Computed values

r²SCAN with HSE06 band edges predicts that interstitial Mo in BaMo3O10 (space group P21/c) has an emission width at 300 K (electron capture at charge +6) of 0.60 eV.
DFT-PBEsol predicts that InAg2Bi (space group Pmmn) has a lowest optical phonon at the zone centre (negative if imaginary) of 21.98 cm⁻¹.
HISS gives In4AlPSb4 (space group R3m) (remark: doubtful) a calculated band gap of 0.31 eV.
DFT-r2SCAN gives MgCo3Al2 (space group P4/mmm) a mean Bader charge (Mg) of 1.56 e, a mean Bader charge (Co) of -1.83 e and a mean Bader charge (Al) of 1.96 e.